With r2SCAN meta-GGA, we obtain for FeNiBe6 in Pmmm a conventional cell volume of 66.64 Å³, a number of formula units Z of 1 and a volume per atom of 8.330 Å³.